| compound | symmetry | case | theory | result |
|---|---|---|---|---|
| AlCu$_{4}$Sc$_{5}$ | - | film, in (101) orientation,, about 13 Å thick ({510} on the underlying cubic axes), with Au for the outermost Cu | DFT (PBEsol) | work function 3.7 eV |
| Al$_{2}$Co$_{2}$NbRu$_{2}$Ta | P$\bar{4}$m2, No. 115 | 1 + 1 superlattice | DFT-LDA | DOS within ~0.4 eV of E$_{F}$ 0.811 states/eV per atom; spin polarisation in the vicinity of the Fermi level 11.41 %; max. atomic spin moment m$_{s}$ 0.347 Bohr magnetons |
| Cd3Zn(SH)SeS2Cl | P21/m | - | HSE06+D3 | formation energy per atom -0.7 eV atom⁻¹ |
| CsF$_{6}$KPb | P312, No. 149 | - | r2SCAN meta-GGA | formation energy per atom -2.6 eV atom⁻¹ |
| IrMgPdZn | F$\bar{4}$3m, No. 216 | - | r2SCAN meta-GGA | interband contribution to ε$_{2}$ at 3 eV 8.9; interband contribution to ε$_{2}$ at 5 eV 6.0 |
| AgCoV$_{4}$ | P4/mmm, No. 123 | - | HSE06 hybrid DFT | mean atomic volume 13 Å³/atom |
| K$_{3}$OI (100) (Pm$\bar{3}$m)/AlInP$_{2}$ (100) (P$\bar{4}$m2) [zincblende (110)] | - | - | r²SCAN+rVV10 | work of separation 1.12 J/m²; smallest cross-interface atomic separation 1.69 Å; interfacial dipole -2.23 eV |
| Hf$_{3}$Pt$_{2}$Si$_{3}$ | Cmcm, No. 63 | - | r2SCAN meta-GGA | average QTAIM atomic volume of Hf 14.2 Å3; average QTAIM atomic volume of Pt 21.8 Å3; average QTAIM atomic volume of Si 15.1 Å3 |